First-principles data

When MnPt4Co2Ni2 (Immm, no. 71) is calculated with SevenNet-0 (machine-learned potential), the cell volume (18 atoms) is 240.7 Å³.
When MgRh2Al (P4/mmm) is calculated with PBEsol, the cell volume (Z = 1) is 54.84 Å³.
We ran r2SCAN+rVV10 on BaTi4Te8 (R-3m, no. 166) and found that its unit-cell volume (hexagonal axes) is 1303 Å³ and its number of formula units Z is 3.
When Al4TaN5 (P3m1, no. 156) is calculated with r2SCAN, the unit-cell volume (10 atoms) is 105.1 Å³ and the volume per atom is 10.51 Å³.
We ran r2SCAN on Nb2CSn MAX phase (P6_3/mmc, no. 194) and found that its cell volume V is 127.4 Å³, its number of atoms in the cell is 8 and its volume per atom is 15.92 Å³.
When Nb2CoRuAl (C2/c, no. 15) is calculated with PBEsol, the volume of the conventional unit cell is 301.5 Å³, the number of atoms in the cell is 20 and the volume per atom is 15.08 Å³.
When KSb (P2_1/c, no. 14) is calculated with PBE, the unit cell volume (16 atoms) is 635.5 Å³.
We ran r2SCAN on Cs4AgBiTe (R3m) and found that its volume of the unit cell (hexagonal axes) is 1145 Å³ and its number of formula units Z is 3.